Simulation summary

Task: estimate the r2SCAN+U result for Sr3FeRhO6 (R-3c) (remark: without LO-TO splitting).
Answer: highest-frequency Γ mode without LO–TO splitting 623 cm^-1

Task: estimate the r2SCAN+rVV10 result for GeSbTe3 (R3m) (-1.6% [1-100] uniaxial strain) (remark: without LO-TO splitting).
Answer: highest-frequency Γ mode without LO–TO splitting 195 cm^-1

Task: estimate the HSE06 result for Ga2Al2N3P (P3m1) (at 5 GPa) (remark: without LO-TO splitting).
Answer: highest-frequency Γ mode without LO–TO splitting 753 cm^-1

Q: What does r²SCAN give for SnCrCuS4 (Imma) (remark: without LO-TO splitting)?
A: The highest-frequency Γ mode without LO–TO splitting is 370 cm^-1.